Simulation summary

r2SCAN predicts that Au has a cell volume (4 atoms) of 70.11 Å³.

PBE gives InAlPSb [Pm] a unit-cell volume of 224.2 Å³, a number of formula units Z of 2 and a volume per atom of 28.02 Å³.

HSEsol predicts that Pb4Se3Te [C2/m] has a unit-cell volume of 472.2 Å³ and a number of formula units Z of 2.

HSE06 predicts that L21 GaMnCo2 (remark: doubtful) has a unit cell volume of 217.2 Å³ and a number of formula units Z of 4.